Calculated properties

* NiSb2 on 3C-SiC(110): r²SCAN interfacial energy 2.27 J m⁻²
* Al5Ga2P6As in R3m, at 3 GPa: PBEsol directionally averaged hole effective mass (harmonic mean) 0.378 m_e